Computed values

According to PBEsol, D022 NbAl3 in I4/mmm, no. 139 (-1% uniaxial strain parallel to [100]) (remark: without LO-TO splitting) has a highest Γ-point phonon frequency of 364 1/cm.
At the PBEsol level, LiCuGa2Se4 in I-4, no. 82 (remark: without LO-TO splitting) shows a highest Γ-point phonon frequency of 373 1/cm.